* Fe4 P2 Zr1 (P42/mnm, no. 136), neutral antisite Fe on the Zr sublattice, periodic cell with 28 atoms: DFT-r2SCAN electronic DOS in a window of about ±0.4 eV centered on the Fermi energy 0.625 states/eV per atom, spin polarization ratio near the Fermi energy -36.20 %, net μ_spin per cell 40.94 μ_B, largest local magnetic moment (spin contribution) 3.279 μ_B
* Ge7 Si3 (Imm2, no. 44): DFT-r2SCAN (remark: without LO-TO splitting) highest Γ-point phonon frequency 407 cm^-1
* La2CuZnAs2O2 (P-4m2): DFT-r2SCAN highest lattice vibrational frequency 528 cm^-1, phonon band centre 193 cm^-1, equivalent Debye temperature for the first phonon frequency moment 370 K, largest phonon band gap 53 cm^-1, ZPE 35.9 meV atom⁻¹, specific heat at constant volume at 298 K 0.309 kJ/(kg K)
* Rb2Cr2O7 (C2/c), holes: r2SCAN with spin–orbit coupling (remark: The holes are so heavy that they may hop rather than move in bands, which the calculation assumes) Seebeck coefficient at room temperature and a carrier concentration of 1e+18 cm⁻³ 801 μV K⁻¹, Seebeck coefficient at room temperature and a carrier concentration of 1e+19 cm⁻³ 603 μV K⁻¹, Seebeck coefficient at room temperature and a carrier concentration of 1e+20 cm⁻³ 404 μV K⁻¹, Seebeck coefficient at room temperature and a carrier concentration of 1e+21 cm⁻³ 208 μV K⁻¹